Simulation summary

Ta2Nb5Co6 (R-3m) by r2SCAN meta-GGA → plasma frequency 2.05 eV, rms Fermi velocity 1.54 ×10⁵ m/s, resistivity times mean free path 20.0 ×10⁻¹⁶ Ω m², lowest plasma frequency 1.87 eV, highest plasma frequency 2.14 eV, resistivity times mean free path along best axis 18.6 ×10⁻¹⁶ Ω m²
monoclinic Ti6CrS12 (C2/m, #12) by r2SCAN meta-GGA → log moment slope with log volume 0.77, hydrostatic bulk modulus 48.2 GPa
orthorhombic BiCu2Rb4Sb (Amm2, #38) by r²SCAN + SOC → valence spin splitting 98 meV, valence spin splitting coefficient α 0.75 eV Å, conduction spin splitting 0.00 meV, conduction spin splitting coefficient α 0.15 eV Å
monoclinic Al3Au2Sr2 (C2/m, #12) by r2SCAN meta-GGA → unscreened plasma energy of free electrons 4.33 eV, least unscreened plasma energy over polarisations 3.39 eV, lowest plasmon 12.06 eV, plasmonic quality −ε1/ε2 at 633 nm 0.32, sunlight absorbed by an opaque piece 41 %, daylight through a 10 nm film 29 %
tetragonal Cu5Au4Pt (P4/mmm, #123), (101) face, thickness t = 11.0 Å by DFT-LDA (remark: doubtful: it includes the strain energy of another functional's geometry) → surface energy 2.1 J/m²
orthorhombic MoVB2 (Amm2, #38) by r2SCAN meta-GGA → shear modulus 225 GPa, Young's modulus 542 GPa, Poisson ratio 0.21, density 7.25 g/cm³, hydrostatic bulk modulus 307 GPa, universal anisotropy index 0.07
cubic Y4Ge3 (I-43d, #220) by r2SCAN meta-GGA → bulk modulus 72 GPa
cubic Al2CuIr (Fm-3m, #225) by HSE06 hybrid DFT (remark: without LO-TO splitting) → highest zone-center phonon 318 cm⁻¹
monoclinic Pd3Ni3Ta2 (P21/m, #11) by r2SCAN meta-GGA → magnetic moment 0.0 μB per atom
Al(NH3)2I3 (C2/m) by r²SCAN+rVV10 → field gradient Vzz (Al) -4.49 ×10²¹ V/m², field gradient's asymmetry (Al) 0.82, quadrupole coupling size (Al) 15.9 MHz, highest NQR line (Al) 4.33 MHz, field gradient Vzz (N) -3.90 ×10²¹ V/m², field gradient's asymmetry (N) 0.05
monoclinic HgSn2O2Cl2 (C2/m, #12) by r2SCAN meta-GGA → density 5.749 g/cm³, mean distance to the nearest neighbour 2.371 Å, lattice constant a 12.05 Å, lattice constant b 3.788 Å, lattice constant c 8.387 Å, β of the conventional cell 125.3 °
rhombohedral Ni3ZnO7 (R-3, #148), T/K = 600 by r²SCAN+U → median speed (heat carriers along the worst direction) 3.0 km/s, median lifetime (heat carriers along the worst direction) 29 ps